Computed values

Within r2SCAN with hybrid band edges, amorphous BaO on SiGe (remark: a learned potential made the glass; this method failed its lab check) is found to have a ΔEc (BaO relative to SiGe) of 0.927 eV and a ΔEv (barrier for holes) of 1.889 eV.